Simulation summary

Ruddlesden-Popper SrLa$_{2}$Al$_{2}$O$_{7}$ (space group I4/mmm, no. 139) / HSE06 / electron complexity factor (HSE06): 1 / m$_{e}$* (HSE06, lightest direction): 0.60 mₑ / HSE06 conduction-band effective mass in the heavy-mass direction: 1.50 mₑ / minimum vertical separation between the two lowest conduction bands near the CBM (HSE06): 1.68 eV / assured Fermi surface complexity factor for electrons from HSE06: 1 / assured HSE06 electron DOS effective mass: 0.76 mₑ
monoclinic Mg$_{2}$Sn$_{2}$AsP$_{3}$ (space group C2, no. 5) / HSE06 / electron complexity factor (HSE06): 0.9 / m$_{e}$* (HSE06, lightest direction): 0.15 mₑ / HSE06 conduction-band effective mass in the heavy-mass direction: 0.16 mₑ / minimum vertical separation between the two lowest conduction bands near the CBM (HSE06): 0.30 eV / assured Fermi surface complexity factor for electrons from HSE06: 0.9 / assured HSE06 electron DOS effective mass: 0.15 mₑ